spin-polarised G₀W₀@r²SCAN (with PBEsol+U's spin-orbit coupling added) run on rutile MnO2, start: r²SCAN finished: conduction band edge spin splitting (r2SCAN+G0W0 with SOC) = 0.00 eV, r2SCAN+G0W0+SOC separation between the conduction band edge and the lowest unoccupied d state = 0.00 eV
DFT (r2SCAN) run on PtY2Zn3 [No. 25] finished: energy width ΔE of the hyperbolic window = 0.00 eV, interband ε_2 averaged over 800–2500 nm = 48
r²SCAN+rVV10 run on Bi2Se3(0001)/ScNbO4(010) stack finished: ideal work of separation (W_sep) = 0.334 J/m^2, shortest nearest-neighbour distance across the interface = 2.99 Å, interface dipole barrier = -0.242 eV
r²SCAN+rVV10 run on BiScSe3 [No. 160] finished: electron density-of-states effective mass = 1.6 mₑ, effective density of states at the conduction band edge at room temperature = 5e+19 cm^-3, E_CB2 − E_CB1 = 0.39 eV, m_h = 0.63 mₑ, valence-band density-of-states effective mass = 0.96 mₑ, N_v at room temperature = 2.4e+19 cm^-3
DFT (r2SCAN) run on Co3Ga2Y [No. 191] finished: Y 4d projected DOS at the Fermi level (states/eV per Y atom) = 0.37, Co 3d projected DOS at the Fermi level (states/eV per Co atom) = 0.70, Ga 4s projected DOS at the Fermi level (states/eV per Ga atom) = 0.020, Ga 4p projected DOS at the Fermi level (states/eV per Ga atom) = 0.24
DFT (r2SCAN) run on Ba3O8Sb2 [No. 166] finished: heat of formation = -2.33 eV per atom
DFT (r2SCAN) run on HfPt [No. 62] finished: bandgap calculated with spin–orbit coupling (SOC) = 0.00 eV
r²SCAN+U run on RaW(PO4)2 [C2/m] finished: m_h at 3° to the (100) plane normal = 6.0 mₑ, effective hole mass parallel to b = 8.0 mₑ, valence-band hole effective mass at an angle of 3° to c = 33 mₑ
DFT (r2SCAN) run on orthorhombic ZnSb [Pbca] finished: Fröhlich coupling constant α for holes = 0.119, hole polaron stabilization energy = 2.0 meV, m_pol (holes) = 0.20 mₑ, mean energy of the longitudinal polar phonons = 17 meV
DFT (r2SCAN) run on B6O12Te [No. 148] finished: volume per atom = 12.2 A^3/atom
DFT (r2SCAN) run on Ag3Al2Y [No. 63] finished: real relative permittivity (n² − k²) at 633 nm = -3.9, ε″(633 nm) = 17
DFT (r2SCAN) run on Ag2F5Zn(100) surface [No. 9], terminated by half a layer of F over Ag finished: averaged surface energy E_surf = 0.39 J/m^2, tensile surface stress averaged over both faces and all in-plane directions = 0.0 N/m